Simulation summary

crystal & space group & case & theory & result & experiment \\
\hline
orthorhombic RbGeBr$_3$ (rubidium germanium bromide) & Ama2 & - & r2SCAN+rVV10 & density 3.81 g/cm³; cohesive energy 3.04 eV/atom & - \\
orthorhombic Li$_2$Si$_2$O$_5$ (lithium disilicate) & Ccc2 & - & r2SCAN+U+rVV10 & density 2.48 g/cm³ & density 2.454 g/cm³ (orthorhombic) \\
RuPtIr2Co2 & Pm & 2 + 2 superlattice & LDA & density 17.24 g/cm³; mean distance to the nearest neighbour 2.521 Å; lattice constant a 6.318 Å; lattice constant b 2.646 Å; lattice constant c 9.202 Å; β of the conventional cell 90.05 ° & - \\
TiNi3 & R-3m & - & r2SCAN & density 8.16 g/cm³; energy above competing phases -96 meV/atom; cohesive energy 5.12 eV/atom; states at Fermi level 0.24 per eV per atom & - \\
triclinic NbReO$_6$ & P1 & - & r2SCAN+U & density 5.58 g/cm³; energy above competing phases 7 meV/atom & - \\
CsGa27Ge25Te26 & R3 & - & r2SCAN+rVV10 & density 4.82 g/cm³; energy above competing phases 22 meV/atom; cohesive energy 3.44 eV/atom & - \\
VF2 & I41/amd & - & r2SCAN & density 3.25 g/cm³; energy above competing phases 118 meV/atom; cohesive energy 5.07 eV/atom & VF2 (P42/mnm): density 3.96 g/cm³ (293 K) \\
orthorhombic BC$_2$N & P222$_1$ & - & r2SCAN+D4 & density 3.48 g/cm³; energy above competing phases 526 meV/atom & - \\
Tl2CdTe2 & R-3m & - & r2SCAN+rVV10 & density 8.15 g/cm³; cohesive energy 2.54 eV/atom; states at Fermi level 0.12 per eV per atom & - \\
orthorhombic AcIrGaSn$_2$ & Cmcm & - & r2SCAN & density 10.03 g/cm³; energy above competing phases 40 meV/atom; cohesive energy 4.67 eV/atom; states at Fermi level 0.35 per eV per atom & - \\
tetragonal InGePN$_4$ & I$\bar{4}$ & - & r2SCAN & density 5.25 g/cm³; cohesive energy 4.36 eV/atom & - \\
trigonal ZrW$_2$O$_8$ (zirconium tungstate) & P$\bar{3}$m1 & - & r2SCAN & density 5.29 g/cm³; energy above competing phases 52 meV/atom; cohesive energy 6.68 eV/atom & ZrW2O8 (cubic, ordered, P213): density 5.0345 g/cm³ (0.3 K) \\
monoclinic Ta$_3$MoNi$_4$Si$_4$ & Pm & - & r2SCAN & density 10.43 g/cm³; energy above competing phases -1 meV/atom; cohesive energy 6.23 eV/atom; states at Fermi level 0.49 per eV per atom & - \\
orthorhombic Ca$_2$NiCd & Cmcm & - & r2SCAN & density 4.00 g/cm³; energy above competing phases 61 meV/atom; cohesive energy 2.66 eV/atom; states at Fermi level 0.73 per eV per atom & - \\
tetragonal CsMnAs & P4/nmm & - & r2SCAN & density 4.94 g/cm³; energy above competing phases -126 meV/atom; cohesive energy 2.92 eV/atom & - \\
tetragonal BaCo$_2$P$_2$ & I4/mmm & - & r2SCAN+rVV10 & density 5.98 g/cm³; energy above competing phases -96 meV/atom; cohesive energy 4.73 eV/atom; states at Fermi level 0.48 per eV per atom & - \\
rhombohedral CsBiF$_6$ (cesium hexafluorobismuthate) & R$\bar{3}$ & - & r2SCAN+rVV10 & density 5.34 g/cm³; energy above competing phases -123 meV/atom; cohesive energy 3.53 eV/atom & - \\
double perovskite Ba$_2$ScTaO$_6$ & Fm$\bar{3}$m & - & r2SCAN & density 7.09 g/cm³; energy above competing phases -104 meV/atom; cohesive energy 6.79 eV/atom & - \\
tetragonal Y$_2$Ir$_2$Sn & P4/mbm & - & r2SCAN & density 10.56 g/cm³; energy above competing phases 133 meV/atom; cohesive energy 5.91 eV/atom; states at Fermi level 0.59 per eV per atom & - \\
LaCoGe & P4/nmm & - & r2SCAN & density 7.14 g/cm³; states at Fermi level 0.44 per eV per atom & - \\
CrB-type YCo & - & - & PBE & density 5.99 g/cm³; energy above competing phases -14 meV/atom; cohesive energy 4.80 eV/atom; states at Fermi level 0.55 per eV per atom & - \\
3R-ZrCl2 & R3m & - & r2SCAN+rVV10 & density 4.19 g/cm³; energy above competing phases -103 meV/atom; cohesive energy 4.91 eV/atom & - \\
BaGaPbH & P3m1 & - & r2SCAN+rVV10 & density 7.00 g/cm³; energy above competing phases 24 meV/atom; cohesive energy 3.25 eV/atom; states at Fermi level 0.00 per eV per atom & - \\
orthorhombic PbBr$_2$ (lead(II) bromide) & Pnnm & - & r2SCAN & density 5.44 g/cm³; energy above competing phases 23 meV/atom; cohesive energy 2.87 eV/atom & PbBr2 (Pnma): density 6.66 g/cm³, cohesive energy 2.4 eV per atom \\